DFT results

[HSE06] Sc4RuCo [I422], at 4 GPa: V/N = 18.5 Å3/atom
[r2SCAN] Al9 Cu2 Sr1 [#141]: real permittivity ε′ at 633 nm = -27, dielectric loss factor ε″ at 633 nm wavelength = 26
[r2SCAN+rVV10 with HSE06 band edges] Ag3 As2 K3 [#166], antisite Ag on the K sublattice, site 6c at 0 0 0.41: (0/-1) thermodynamic transition level above the valence band edge = 1.61 eV, (0/-1) thermodynamic transition level below the conduction band edge = 0.02 eV
[r2SCAN] Ag2 Ge4 La3 Pt2 [#71]: elastic stiffness C44 = 33.4 GPa, elastic stiffness C55 = 41.1 GPa, elastic stiffness C66 = 39.4 GPa
[r2SCAN+U shifted to the HSE06 gap] Ca1 Cr2 H1 K3 O8 [#12]: calculated E_onset − E_g = 0.04 eV, optical absorption edge at 10 μm⁻¹ (direct transitions only) = 4.33 eV, α_direct at λ = 589 nm = 0.00 per μm, η_max of an ideal 0.5 μm thick solar cell (direct transitions only) = 6.0 %
[r2SCAN] B1 H6 N2 Na1 [#14]: elastic stiffness C46 = -5.8 GPa
[r2SCAN + SOC] Bi1 Mg1 Sb1 Sr2 [#36] (remark: The undoped crystal's own electrons and holes change the coefficient by 10 μV/K or more up to 10¹⁸ per cm³ at 900 K, and the second set's often at heavier doping and lower temperature too. Those values hang on the gap, and on giving electrons and holes the same relaxation time. r2SCAN usually makes a gap too narrow. HSE06 gives these bands a gap of 0.88 eV): intrinsic S at 600 K = -208 μV/K, intrinsic S at 900 K = -156 μV/K
[r2SCAN] Al7 Cu2 Eu1 Y2 [#166]: intraband plasma frequency = 3.18 eV, r.m.s. Fermi speed = 3.74 ×10⁵ m/s, ρλ = 19.7 ×10⁻¹⁶ Ω m², minimum plasma energy ħω_p = 2.49 eV, maximum plasma frequency = 3.47 eV, resistivity × MFP along the best axis = 16.5 ×10⁻¹⁶ Ω m²
[r2SCAN+U] TlTiTaO6 [P21/c], (100) surface: surface energy σ = 1.01 J/m2
[r2SCAN] Hg1 Li1 Np1 O5 [#15]: shear modulus G = 19.8 GPa, Young's modulus (Y) = 53.0 GPa, Poisson ratio = 0.34, volumetric mass density = 7.34 g cm⁻³, B = 50.8 GPa, universal elastic anisotropy index = 1.9
[r2SCAN] zinc-blende BeSe [F-43m]: highest polar longitudinal optical phonon frequency = 574 cm-1
[r2SCAN] Ge3 Sc8 Si1 Te4 [#166]: mean interband ε″ (800–2500 nm) = 14